DFT (r2SCAN) gives Y4NiAg in F-43m an ε$_2$^inter(0.5 eV) of 72, an ε$_2$^inter(0.75 eV) of 42, an ε$_2$^inter(1 eV) of 35, an ε$_2$^inter(1.25 eV) of 32, an ε$_2$^inter(1.5 eV) of 23 and an ε$_2$^inter(2 eV) of 22.
DFT (r2SCAN) gives tetragonal Fe4 Ta1 Ti5 in P4/mmm an ε$_2$^inter(0.5 eV) of 38, an ε$_2$^inter(0.75 eV) of 30, an ε$_2$^inter(1 eV) of 35, an ε$_2$^inter(1.25 eV) of 30, an ε$_2$^inter(1.5 eV) of 29 and an ε$_2$^inter(2 eV) of 33.
DFT (r2SCAN) predicts that triclinic Ag3 Au4 Ga4 in P$\bar{1}$ has an ε$_2$^inter(3 eV) of 8.8 and an ε$_2$^inter(5 eV) of 4.3.
DFT (r2SCAN) gives tetragonal La2 Pb1 Pd2 in P4/mbm an ε$_2$^inter(3 eV) of 14 and an ε$_2$^inter(5 eV) of 7.3.
DFT (r2SCAN) gives tetragonal Co5 Fe2 Ni1 in I4/mmm an ε$_2$^inter(0.5 eV) of 52, an ε$_2$^inter(0.75 eV) of 41, an ε$_2$^inter(1 eV) of 28, an ε$_2$^inter(1.25 eV) of 24, an ε$_2$^inter(1.5 eV) of 26 and an ε$_2$^inter(2 eV) of 22.
DFT (r2SCAN) predicts that Hf3Ti in Pmm2 has an ε$_2$^inter(3 eV) of 17 and an ε$_2$^inter(5 eV) of 7.9.
DFT (r2SCAN) gives orthorhombic B6 Ca1 V2 in Immm an ε$_2$^inter(3 eV) of 12 and an ε$_2$^inter(5 eV) of 6.7.
DFT (r2SCAN) predicts that monoclinic Ga2 La3 Pd4 in C2/m has an ε$_2$^inter(0.5 eV) of 89, an ε$_2$^inter(0.75 eV) of 55, an ε$_2$^inter(1 eV) of 37, an ε$_2$^inter(1.25 eV) of 25, an ε$_2$^inter(1.5 eV) of 18 and an ε$_2$^inter(2 eV) of 12.